Calculated properties

formula; symmetry; system; theory; Sommerfeld coefficient γ [mJ/(mol K²)]
Nb2CoSi2; Immm; -; PBEsol+DMFT; 9.095
Cs2Rh2NiS4; Fmmm; -; PBEsol+DMFT; 21.888
Zr3Ru3Si2Ge; P-6; -; PBEsol+DMFT; 10.584
HoTiGe; P4/nmm; -; PBEsol+DMFT; 7.548
MnNi3S4; P-43m; on the lattice of ZnNi3S4; PBEsol+DMFT; 10.048
Zr4NiGaN2; P-6m2; -; PBEsol+DMFT; 18.136
Ni2GaZn; P63/mmc; -; PBEsol+DMFT; 6.776
PtPdNi2Si2; P4mm; -; PBEsol+DMFT; 2.088